Calculated properties

vanadium molybdenum manganese boride VMo2MnB8 (space group R3m) / r2SCAN meta-GGA / magnetic moment: 2.00 μB per formula unit
BeGa19Nb4PO40 (space group P1) / r2SCAN meta-GGA / magnetic moment: 0.00 μB per formula unit
strontium tantalum selenide SrTa2Se4 (space group Pbcm) / r2SCAN+rVV10 / magnetic moment: 0.00 μB per formula unit
Ca4Te3S (space group P4/mmm) / r2SCAN+rVV10 / magnetic moment: 0.00 μB per formula unit
iron gallium germanide Fe4Ga3Ge (space group P4/mmm) / DFT (PBEsol) (remark: another spin order may be lower) / magnetic moment: 1.58 μB per formula unit
Tl2MnGeTe4 (space group I-42m) / r2SCAN meta-GGA / magnetic moment: 0.00 μB per formula unit
calcium bismuth oxide Ca2Bi2O7 (space group Pnma) / r2SCAN meta-GGA / magnetic moment: 0.00 μB per formula unit
ScSCl (space group Pmmn) / optB86b-vdW / magnetic moment: 0.00 μB per formula unit
H2PbRu2As2O10 (space group C2/m) / LAK (remark: not the ground state) / magnetic moment: 2.00 μB per formula unit
intermetallic RhNi2 (space group P-3m1) / DFT (PBEsol) (remark: another spin order may be lower) / magnetic moment: 1.87 μB per formula unit
scandium cobalt germanide Sc3Co2Ge4 (space group C2/m) / r2SCAN meta-GGA / magnetic moment: 0.00 μB per formula unit
sodium barium selenide NaBaSe (space group P4/nmm) / r2SCAN meta-GGA / magnetic moment: 0.00 μB per formula unit
intermetallic Ni6CoPt (space group P-6m2) / HSE12s (remark: doubtful: the cell isn't fully relaxed) / magnetic moment: 9.50 μB per formula unit
tungsten molybdenum carbide W3MoC4 (space group P-6m2) / r2SCAN meta-GGA / magnetic moment: 0.00 μB per formula unit
Bi-2201 (Sr2Bi2CuO6) (space group Cccm) / r2SCAN+rVV10 / magnetic moment: 0.00 μB per formula unit
iron gallium nitride Fe6Ga2N (space group Fm-3m) / mTASK (remark: other calculations of this phase find no net moment) / magnetic moment: 16.37 μB per formula unit
Mo2SiO5 (space group R-3) / r2SCAN meta-GGA / magnetic moment: 0.00 μB per formula unit
lead lanthanum selenide PbLaSe (space group P4/nmm) / r2SCAN meta-GGA / magnetic moment: 0.00 μB per formula unit
B2 ScIr / r2SCAN0 / magnetic moment: 0.00 μB per formula unit
Ca3Pd15Bi2 (space group P63/mmc) / BEEF-vdW / magnetic moment: 0.00 μB per formula unit
Ru4Co (space group R-3m) / r2SCAN meta-GGA (remark: another spin order may be lower) / magnetic moment: 2.42 μB per formula unit
LaBiO2Se (space group P4/mmm) / r2SCAN meta-GGA / magnetic moment: 0.00 μB per formula unit
potassium sodium oxide KNaO (space group P4/nmm) / r2SCAN+rVV10 / magnetic moment: 0.00 μB per formula unit
Cs2Ta2Te3S3 (space group Amm2) / r2SCAN+rVV10 / magnetic moment: 0.00 μB per formula unit
WSCl2 (space group C2/m) / r2SCAN+U+rVV10 / magnetic moment: 0.00 μB per formula unit
NaEuAg2Cu2Ge4 (space group C222) / DFT (PBEsol) (remark: another spin order may be lower) / magnetic moment: 6.72 μB per formula unit
3R-CaSi2 (space group R-3m) / r2SCAN meta-GGA / magnetic moment: 0.00 μB per formula unit
4H-SrMnO3 (space group P63/mmc) / r2SCAN+U / magnetic moment: 0.00 μB per formula unit
lithium molybdenum bromide Li2MoBr6 (space group R-3) / r2SCAN+rVV10 / magnetic moment: 2.00 μB per formula unit
intermetallic Co5Ni3Pt2 (space group Amm2) / optPBE-vdW (remark: another spin order may be lower) / magnetic moment: 11.25 μB per formula unit
ZnGeSb2 (space group P-42c) / r2SCAN+rVV10 / magnetic moment: 0.00 μB per formula unit
intermetallic Fe4NiAl5 (space group P4/mmm) / BEEF-vdW (remark: another spin order may be lower) / magnetic moment: 0.53 μB per formula unit